[GW (G₀W₀@PBEsol)] MgZnSe2 (R3m): computed band-gap energy = 2.70 eV
[HSE06 hybrid DFT] LiHg2I (Cmcm): computed band-gap energy = 0.00 eV